Simulation summary

PET-OMAD-S (machine-learned potential) predicts that GaAl3P2As2 in Pmm2 has a lowest optical phonon at the zone centre (negative if imaginary) of 71.23 cm⁻¹, a mean linear thermal expansion coefficient at 300 K of 3.790 10⁻⁶/K, a mean Grüneisen parameter at 300 K of 0.503, a heat capacity at constant pressure at 300 K of 174.40 J/(mol K) and an entropy at 298.15 K of 211.12 J/(mol K).
r2SCAN meta-GGA predicts that Cr8Ta3Si8 in Pnma has an energy above hull of 0.0 meV/atom, a cohesive energy of 5.04 eV/atom, a states at Fermi level of 0.54 per eV per atom, an unenhanced Sommerfeld coefficient of 24.3 mJ/(mol K²), a density of 7.85 g/cm³ and a formation energy with spin-orbit coupling of -0.353 eV/atom.